| Formula | Space group | Method | Result |
|---|---|---|---|
| monoclinic KBiHgS₃ | P2₁/m | r²SCAN+rVV10 | unit cell volume (12 atoms) 338.5 Å³ |
| ScRh2 | Fd-3m | DFT-r2SCAN | unit cell volume 388.3 Å³; number of formula units Z 8 |
| V5Sb4 | I4/m | DFT-PBEsol | unit-cell volume 321.8 Å³; number of atoms in the cell 18 |
| orthorhombic Rb₂MnAs₂ | Ibam | DFT-r2SCAN | unit cell volume 661.8 Å³; number of formula units Z 4 |
| monoclinic La₄RuTe₃ | P2/c | r²SCAN+rVV10 | unit cell volume 525.9 Å³; number of formula units Z 2; volume per atom 32.87 Å³ |
| tetragonal CsLiTa₂O₆ | P4/mmm | SevenNet-0 (machine-learned potential) | unit cell volume 133.3 Å³; number of atoms in the cell 10 |
| trigonal SrCaCuF₆ | P-31c | DFT-r2SCAN | unit cell volume (Z = 2) 278.1 Å³ |
| rhombohedral TiTa₃C₃Si | R3m | DFT-r2SCAN | unit-cell volume (hexagonal axes, Z = 3) 295.0 Å³ |
| orthorhombic La₄PAs₃ | Cmmm | DFT-r2SCAN | unit cell volume 468.3 Å³; number of formula units Z 2; volume per atom 29.27 Å³ |
| triclinic MgBi₄O₈ | P-1 | DFT-r2SCAN | unit cell volume (Z = 1) 198.0 Å³ |
| orthorhombic Nb₅W | Cmmm | DFT-PBEsol | volume of the unit cell 205.4 Å³; number of formula units Z 2 |
| TbSb | Fm-3m | DFT-PBE | conventional cell volume 240.9 Å³; number of atoms in the cell 8; volume per atom 30.11 Å³ |